First-principles data

F6FeNi (space group #148); GGA-PBEsol (remark: doubtful: the cells may be in different spin or electronic states, so their differences needn't come from the stated change; other calculations of this phase find no net moment); total magnetic moment per formula unit 6.00 μ_B
Br3SrTl (space group #62); r²SCAN+rVV10; total magnetic moment per formula unit 0.00 μ_B
CoCuPt2 (space group #166); GGA-PBEsol; total magnetic moment per formula unit 2.30 μ_B
Ca2FeN2 (space group #12); r²SCAN; total magnetic moment per formula unit 0.00 μ_B
In3MnNi2O9 (space group #63); PBE+U (remark: another spin order may be lower); total magnetic moment per formula unit 6.0 μ_B
Bi2S4Sr3Te2 (space group #166); r²SCAN+rVV10; total magnetic moment per formula unit 0.00 μ_B
Au3K2 (space group #71); r²SCAN; total magnetic moment per formula unit 0.00 μ_B
As2BaCu2 (space group #139); GGA-PBE; total magnetic moment per formula unit 0.00 μ_B
AsBi3Ge5O18Pb (space group #1); r²SCANh; total magnetic moment per formula unit 0.00 μ_B
SmRh3C (space group Pm-3m); r²SCAN (remark: 4f moments left out); total magnetic moment per formula unit 0.00 μ_B
AlB2InO6 (space group #148); r²SCAN; total magnetic moment per formula unit 0.00 μ_B
InSnTe2 (space group R-3m); r²SCAN; total magnetic moment per formula unit 0.00 μ_B
Na2O3S (space group #147); r²SCAN+U+rVV10; total magnetic moment per formula unit 0.00 μ_B
Br3CN (space group #62); r²SCAN+D4; total magnetic moment per formula unit 0.00 μ_B
Co5Cu7 (space group #65); HSE (remark: another spin order may be lower); total magnetic moment per formula unit 10.24 μ_B
AlNiRuZr (space group #216); r²SCAN; total magnetic moment per formula unit 0.65 μ_B
CBi2 (space group P-3); r²SCAN+rVV10; total magnetic moment per formula unit 0.07 μ_B
Co5La12Pt (space group #12); r²SCAN+rVV10; total magnetic moment per formula unit 1.17 μ_B
Ca2NbO6Y (space group #14); r²SCAN; total magnetic moment per formula unit 0.00 μ_B
Mo7N8 (space group #10); r²SCAN; total magnetic moment per formula unit 0.00 μ_B
BaC2 (space group #136); r²SCAN+rVV10; total magnetic moment per formula unit 0.00 μ_B
α-MnO4S; GGA-PBEsol (remark: other calculations of this phase find no net moment); total magnetic moment per formula unit 5.00 μ_B
MnNb5W4 (space group #123); r²SCAN; total magnetic moment per formula unit 0.93 μ_B
AlCr8Ta3 (space group #156); revTPSS; total magnetic moment per formula unit 0.00 μ_B
Al6MgO10 (space group #8); r²SCAN0; total magnetic moment per formula unit 0.00 μ_B
O6SeZn3 (space group #146); r²SCAN; total magnetic moment per formula unit 0.00 μ_B
Ca4InN (space group #63); r²SCAN+rVV10 (remark: the magnetic order is undecided); total magnetic moment per formula unit 0.11 μ_B
WTeSe (space group P31c); rev-vdW-DF2; total magnetic moment per formula unit 0.00 μ_B
O4RhV (space group #65); r²SCAN; total magnetic moment per formula unit 0.20 μ_B
La3Cr2N6 (space group I4/mmm); r²SCAN; total magnetic moment per formula unit 0.00 μ_B
FeMoO8Sr4 (space group #65); PBE+U (remark: another spin order may be lower); total magnetic moment per formula unit 4.00 μ_B
AgCrF6Rb2 (space group #225); PBE+U (remark: other calculations of this phase find no net moment); total magnetic moment per formula unit 3.0 μ_B